DFT results

As measured, unstrained Ga0.5In0.5P (alloy, F-43m) has a band gap of 1.9 eV (298 K, direct, random alloy (disordered Ga/In)). We ran HSE06@PBE on InGaP2 [P3m1] (-3% biaxial strain in the (0001) plane) and found that its calculated E<sub>g</sub>^dir is 1.538 eV.